## VTe2 (vanadium ditelluride) (#12)
r2SCAN+rVV10 results
theoretical band gap: 0.00 eV

## In3AlBa (#107)
PET-OMAD-S (machine-learned potential) results
formation energy: -0.35 eV per atom

## SnCoF4 (#2)
r2SCAN+U results
sizes of spin moments (with spin-orbit coupling, Co): 2.64 μB

## cubic CsMgPO4·6H2O
r2SCAN meta-GGA results
remark: has imaginary modes
electronic permittivity: 2.25
refractive index: 1.50
birefringence: 0.000
reflectance below the gap: 0.040
electronic polarisability: 17.7 Å³ per formula unit
highest polar longitudinal frequency: 3318 cm-1

## Mg6SO3Se2 (#1), +3% biaxial strain in the (100) plane
DFT (PBEsol) results
energy relative to the unstrained cell: 12.29 meV/atom
mean in-plane stress, positive in tension: 3.732 GPa

## K2PoO6H6 (#148)
HSE06 hybrid DFT results
theoretical band gap: 4.35 eV

## Ni4Bi3LaO12 (#1)
r2SCAN+U results
elastic constant (C24): 7.7 GPa
elastic constant (C25): 6.4 GPa
elastic constant (C26): 6.4 GPa
elastic constant (C34): 7.2 GPa
elastic constant (C35): 11.4 GPa
elastic constant (C36): 15.3 GPa

## Lu2C3N6 (#12)
DFT (PBEsol) results
lowest optical phonon at the zone centre (negative if imaginary): 83.90 cm⁻¹
mean electronic relative permittivity: 4.792
mean lattice thermal conductivity at 300 K: 9.395 W/(m K)
mean lattice thermal conductivity at 300 K with a single isotope of each element: 9.399 W/(m K)
long-wavelength refractive index (mean over directions): 2.189

## SnCu2Ca2 (#71)
r2SCAN meta-GGA results
resistivity times mean free path along worst axis: 30.7 ×10⁻¹⁶ Ω m²

## CuLi2As (#194), (0001)-oriented surface, outermost layer Li, subsurface CuAs
r2SCAN meta-GGA results
tensile surface stress averaged over directions: 0.6 N/m

## USc2Na3Te6 (#12)
r2SCAN+rVV10 shifted to the HSE06 gap results
refractive index at 589 nm (perpendicular to the ab plane): 2.64
refractive index at 589 nm (at 20° from b): 2.79
refractive index at 589 nm (at 21° from a): 2.86

## ZnIrTi (#63)
r2SCAN meta-GGA results
elastic constant (C44): 82.4 GPa
elastic constant (C55): 106 GPa
elastic constant (C66): 72.3 GPa

## CaSiSeO6 (#149)
evGW0@PBEsol results
theoretical smallest direct gap: 6.559 eV

## diamond cubic Si (Fd-3m), Ge on Si's site next to Pt on Si's site
HSE06 hybrid DFT results
remark: another spin is within 0.1 eV
net spin moment (charge 0): 0 μB
net spin moment (charge -1): 3 μB

## Pd4CaGe2 (#136)
r2SCAN meta-GGA results
elastic constant (C11): 158 GPa
elastic constant (C12): 107 GPa
elastic constant (C13): 115 GPa
elastic constant (C33): 180 GPa
elastic constant (C44): 53.0 GPa
elastic constant (C66): 47.1 GPa

## Cd4Te3Se (Pmm2)
r2SCAN meta-GGA results
powder d: 50.9 pm/V
largest d with pump and harmonic polarised alike: 70.8 pm/V
Miller ratio: 0.201 pm/V

## LaCu2InSn (P4/nmm)
r2SCAN meta-GGA results
formation energy: -0.49 eV per atom

## Al5CuPdBa (#44)
r2SCAN meta-GGA results
nearest neighbours (Cu–Al): 2.35 Å
nearest neighbours (Pd–Al): 2.40 Å
nearest neighbours (Ba–Cu): 3.36 Å

## BiThSb (#129)
r2SCAN+rVV10 results
reflectance (450 nm): 51 %
reflectance (550 nm): 51 %
reflectance (633 nm): 44 %
reflectance (650 nm): 43 %

## rock-salt ThC (Fm-3m), (100) surface, ending in ThC over ThC
r2SCAN meta-GGA results
tensile surface stress averaged over directions: 3.1 N/m

## AlRuTi (#63)
r2SCAN meta-GGA results
bulk modulus: 177 GPa

## TiHf3C2As2 (#156)
r2SCAN meta-GGA results
unscreened plasma energy of free electrons: 4.23 eV
least unscreened plasma energy over polarisations: 2.31 eV
lowest plasmon: 20.36 eV
sunlight absorbed by an opaque piece: 52 %
daylight through a 10 nm film: 31 %
width of hyperbolic range: 0.37 eV

## Mo3W4V2 (#164)
r2SCAN meta-GGA results
interband ε2 (3 eV): 23
interband ε2 (5 eV): 21

## Cs3Pb2P7O21 (P-1)
r2SCAN meta-GGA results
formation energy: -2.31 eV per atom